Computed values

Within DFT-r2SCAN, the (01-18) Ta5Ga2C3 surface (space group R-3m) is found to have a vacuum work function of 3.87 eV. Within DFT-r2SCAN, Cu5AuAg2In6Sn2 (space group Fmm2) (-1.2% biaxial strain in the (010) plane) is found to have a cell length a of 7.133 Å, a lattice parameter b of 8.563 Å, a lattice parameter c of 19.80 Å, a density of 9.100 g/cm3, an avg. NN distance r_NN of 2.665 Å and a minimum first-shell coordination distance d_min of Ag of 2.670 Å.